DFT results

Crystal	Space group	Theory	Lowest optical phonon at the zone centre (negative if imaginary) [cm⁻¹]	Electron-phonon coupling constant λ	Electrons' mean free path at 300 K [nm]
CaLaPdZn	Amm2, orthorhombic	DFT-PBEsol	76.39	0.641	4.183